Calculated properties

* AlN, S_N-N_i associate: HSE (0/+) defect level above the top of the valence band 1.43 eV, (0/+) defect level below the bottom of the conduction band 4.17 eV
* Se2S (C2), N on S's site: HSE (0/+) defect level above the top of the valence band 0.21 eV, (0/+) defect level below the bottom of the conduction band 1.84 eV, (−/0) defect level above the top of the valence band 0.95 eV, (−/0) defect level below the bottom of the conduction band 1.10 eV
* monoclinic ZrO2 (P21/c), Mg on Zr's site next to Si on Zr's site: HSE (remark: the host may rearrange around Mg_Zr–Si_Zr(0)) (2−/0) defect level above the top of the valence band 1.58 eV, (2−/0) defect level below the bottom of the conduction band 3.62 eV
* triclinic AlVO4 (P-1, triclinic), Er_V, Wyckoff site 2i, x = 0.2, y = 0.1, z = 0.84: r2SCAN with HSE06 band edges (remark: 4f levels left out) (2−/−) defect level above the top of the valence band 2.71 eV, (2−/−) defect level below the bottom of the conduction band 2.01 eV
* orthorhombic MgTe2O5 (Pbcn, orthorhombic), Te_i: r2SCAN with HSE06 band edges (remark: further charges may be stable) (2+/4+) defect level above the top of the valence band 0.36 eV, (2+/4+) defect level below the bottom of the conduction band 3.00 eV, (0/2+) defect level above the top of the valence band 1.18 eV, (0/2+) defect level below the bottom of the conduction band 2.19 eV, (2−/0) defect level above the top of the valence band 1.93 eV, (2−/0) defect level below the bottom of the conduction band 1.44 eV
* ordered Hf0.5Zr0.5O2 (Pc, monoclinic), Sc_Hf-Si_Hf associate, ordered mixed crystal: HSE (remark: some electrons of Sc_Hf–Si_Hf(-2) may be the host's own) (2−/−) defect level above the top of the valence band 4.96 eV, (2−/−) defect level below the bottom of the conduction band 0.62 eV
* cubic Sc2O3 (Ia-3), B on O's site: HSE (2+/3+) defect level above the top of the valence band 3.90 eV, (2+/3+) defect level below the bottom of the conduction band 1.81 eV, (−/0) defect level above the top of the valence band 4.28 eV, (−/0) defect level below the bottom of the conduction band 1.44 eV, (3−/−) defect level above the top of the valence band 5.31 eV, (3−/−) defect level below the bottom of the conduction band 0.41 eV
* orthorhombic Cu2HgSiSe2S2 (Fmm2, orthorhombic), V_S: DD-RSH-CAM (0/2+) defect level above the top of the valence band 0.59 eV, (0/2+) defect level below the bottom of the conduction band 1.12 eV, (−/0) defect level above the top of the valence band 1.51 eV, (−/0) defect level below the bottom of the conduction band 0.20 eV
* Ag2CdGeS4 (Pmn21), Ag vacancy: HSE (remark: further charges may be stable) (−/+) defect level above the top of the valence band 0.15 eV, (−/+) defect level below the bottom of the conduction band 1.61 eV
* monoclinic Ga2O3, Be_Ga-C_O associate: PBE0 (+/3+) defect level above the top of the valence band 3.33 eV, (−/+) defect level above the top of the valence band 3.58 eV, (2−/−) defect level above the top of the valence band 4.52 eV
* ScI3 (R-3), Hf on Sc's site: r2SCAN+rVV10 with HSE06 band edges (remark: further charges may be stable) (0/+) defect level above the top of the valence band 2.23 eV, (0/+) defect level below the bottom of the conduction band 0.81 eV
* orthorhombic Sr2ZnO3 (Pnma, orthorhombic), Pr_Sr, Wyckoff 4c, x = 0.09, y = 0.25, z = 0.22: r2SCAN with HSE06 band edges (remark: 4f levels left out) (0/+) defect level above the top of the valence band 4.27 eV, (0/+) defect level below the bottom of the conduction band 0.03 eV
* Bi2Se2S (R3m), S on Bi's site, site 3a at 0 0 0.2: r2SCAN+rVV10 with HSE06 band edges (−/+) defect level above the top of the valence band 0.53 eV, (−/+) defect level below the bottom of the conduction band 0.59 eV
* monoclinic MgGa4O7 (C2/c, monoclinic), Zn_Ga, 8f site, fractional coordinates 0.12, 0.44, 0.71: r2SCAN with HSE06 band edges (−/0) defect level above the top of the valence band 1.67 eV, (−/0) defect level below the bottom of the conduction band 2.84 eV
* PX-phase PbTiO3, Ti_Pb: r2SCAN with HSE06 band edges (remark: further charges may be stable) (+/2+) defect level above the top of the valence band 2.87 eV
* H-LaBO3 (P21/m, monoclinic), Cl_O, 2e Wyckoff site, (x, y, z) = (0.83, 0.25, 0.88): HSE (0/+) defect level above the top of the valence band 4.59 eV, (0/+) defect level below the bottom of the conduction band 1.66 eV, (−/0) defect level above the top of the valence band 4.62 eV, (−/0) defect level below the bottom of the conduction band 1.64 eV